DFT results

A (103) slab of mercury zinc beryllium telluride (HgZn4BeTe6) in No. 113 was studied in r²SCAN+rVV10, where its surface ionization energy equals 5.39 eV.

A (101) slab of lutetium silver sulfide (LuAgS2) in No. 141 was studied in r²SCAN+rVV10, where its surface ionization energy equals 5.03 eV.

Within HSE06 hybrid DFT, a (110) slab of Ag2CdSiSe2S2 in No. 5 (outermost layer a half-occupied layer of Cd, subsurface S, from the bulk band edges) is found to have a surface ionization energy of 5.97 eV.

Within HSE06 hybrid DFT, a (10-1) slab of AgRu(SO4)2 in No. 12 (outermost layer O, subsurface 3 O, from the bulk band edges) is found to have a surface ionization energy of 7.52 eV.

A (100) slab of Li2Ga3SbO8 in No. 212 was studied in r2SCAN meta-GGA, where its surface ionization energy equals 6.53 eV.

A (010) slab of alpha-bismuth niobate was studied in r2SCAN meta-GGA, where its surface ionization energy equals 5.56 eV.

A (110) slab of intermetallic Zr2FePdBi2 in No. 122 (outermost layer Zr2FePdBi2, subsurface Zr2FePdBi2, from the bulk band edges) was studied in HSE06 hybrid DFT, where its surface ionization energy equals 4.17 eV.

The (100) surface of CdZnGe2P4 in I-4 was studied in r2SCAN meta-GGA, where its surface ionization energy equals 5.20 eV.

A (11-20) slab of rubidium yttrium scandium sulfide (Rb2YScS4) in No. 164 (slab thickness = 7.8 Å) was studied in HSE06 hybrid DFT, where its surface ionization energy equals 4.99 eV.

Within HSE06 hybrid DFT, a (111) slab of CaO2 (calcium peroxide) in No. 15 (outermost layer O, subsurface Ca, O and O, from the bulk band edges) is found to have a surface ionization energy of 5.47 eV.

A (100) slab of sodium gold selenide (NaAuSe2) in No. 14 (slab thickness = 13.6 Å) was studied in rMS-RPBEl, where its surface ionization energy equals 5.22 eV.

A (001) slab of La2O2(O2) in No. 12 (outermost layer O, subsurface La, from the bulk band edges) was studied in r2SCAN meta-GGA, where its surface ionization energy equals 5.30 eV.

A (101) slab of intermetallic BaMn2Bi2 in No. 139 (outermost layer a half-occupied layer of Ba, subsurface Mn, from the bulk band edges) was studied in r²SCAN+rVV10, where its surface ionization energy equals 2.63 eV.

The (101) surface of Sb2F7 in P21/m was studied in r²SCAN+rVV10, where its surface ionization energy equals 8.56 eV.

A (001) slab of KICl2 (potassium dichloroiodate(I)) in No. 15 (slab thickness = 17.3 Å) was studied in r²SCAN+D3(BJ)-ATM+SOC, where its surface ionization energy equals 6.52 eV.

A (101) slab of Sr2PO3N in No. 62 (outermost layer 2 O, subsurface Sr, from the bulk band edges) was studied in r2SCAN meta-GGA, where its surface ionization energy equals 4.51 eV.

Within HSE06 hybrid DFT, a (10-1) slab of Ba2GeSe2S2 in No. 11 (outermost layer Ba, subsurface S, from the bulk band edges) is found to have a surface ionization energy of 4.43 eV.

Within MVS, a (001)-cut slab of lead fluoride (PbF3) (ca. 9 Å thick) is found to have an ionization energy of 8.49 eV.

Within HSE06 hybrid DFT, a (10-11) slab of bismuth iridium oxide (Bi6IrO12) in No. 148 (outermost layer a half-occupied layer of BiO, subsurface a half-occupied layer of O, a half-occupied layer of O, a half-occupied layer of BiO and BiO, from the bulk band edges) is found to have a surface ionization energy of 5.74 eV.

Within r²SCAN+U+rVV10, a (11-1) slab of CoPO3F·3H2O in No. 2 (outermost layer 2 H, subsurface a half-occupied layer of O, a half-occupied layer of O and PO2FH2, from the bulk band edges) is found to have a surface ionization energy of 6.04 eV.

Within GGA-PBEsol, a (110) slab of lutetium zirconium oxide (Lu2Zr2O7) in No. 12 (slab thickness = 10.9 Å) is found to have a surface ionization energy of 6.60 eV.

Within r2SCAN meta-GGA, a (11-2) slab of CaSn(AsO4)2 in No. 12 (outermost layer O, subsurface O, from the bulk band edges) is found to have a surface ionization energy of 7.87 eV.

Within r2SCAN meta-GGA, a (101) slab of gadolinium yttrium oxide (Gd5Y3O12) in No. 24 (outermost layer GdO3, subsurface 2 Gd, from the bulk band edges) is found to have a surface ionization energy of 4.79 eV.

A (102) slab of magnesium mercury cadmium sulfide (MgHg2CdS4) in No. 121 (outermost layer MgHg2CdS4, subsurface MgHg2CdS4, from the bulk band edges) was studied in r²SCAN+rVV10, where its surface ionization energy equals 6.13 eV.